First-principles data

| formula | symmetry | theory | result |
|---|---|---|---|
| CoZnGe | Cmce | r2SCAN | cell volume (Z = 8) 345.6 Å³ |
| CsCl-type CaTl | - | PBE | cell volume 59.36 Å³; number of atoms in the cell 2 |
| Ti₃Te₅Se | R3, no. 146 | HSE06+D3(BJ) | cell volume (hexagonal axes) 644.1 Å³; number of atoms in the cell 27 |
| HfTa₂C₃ | P-3m1, no. 164 | MACE-MPA-0 (machine-learned potential) | cell volume (Z = 1) 69.16 Å³ |
| LiScCl₄ | P2/m, no. 10 | r2SCAN+rVV10 | cell volume 134.4 Å³; number of formula units Z 1 |
| Mg₃Sn₂S₂Te₃ | R3m, no. 160 | PET-OMat-S (machine-learned potential) | cell volume (hexagonal axes, 30 atoms) 770.0 Å³ |
| TiGaSn | I4/mmm, no. 139 | r2SCAN | cell volume (Z = 4) 230.0 Å³; volume per atom 19.17 Å³ |
| LiTi2O4 | Imma | r2SCAN+U | cell volume (Z = 4) 301.0 Å³ |